First-principles data

crystal  symmetry  method  result
Te4I2Br2  Cm  r2SCAN+rVV10  unit-cell volume 595.5 Å³; number of formula units Z 2
indium(III) antimonide (InSb)  P42/mnm  AM05  unit-cell volume (Z = 4) 296.4 Å³
NaUWO6  P21  r2SCAN+U  unit-cell volume (18 atoms) 251.5 Å³
zirconium dioxide (ZrO2)  Pbcn  GGA-PBE  unit-cell volume (12 atoms) 152.6 Å³; volume per atom 12.72 Å³
B4P2NSb  P-4m2  GGA-PBEsol  unit-cell volume 91.27 Å³; number of formula units Z 1; volume per atom 11.41 Å³
Na2GeSe3  P21/c  HSE06  unit-cell volume (24 atoms) 656.9 Å³
Ca4HgO5  I4/m  MACE-MPA-0 (machine-learned potential)  unit-cell volume (Z = 2) 285.0 Å³
zircon-type ytterbium arsenate  -  r²SCAN  unit-cell volume (24 atoms) 305.3 Å³; volume per atom 12.72 Å³